Computed values

GaAl2Te3 in No. 12 / r2SCAN+rVV10 / cell volume (24 atoms) 749.5 Å³ / volume per atom 31.23 Å³
chalcopyrite MgSiP2 in I-42d / rSCAN / cell volume 331.6 Å³ / number of atoms in the cell 16 / volume per atom 20.72 Å³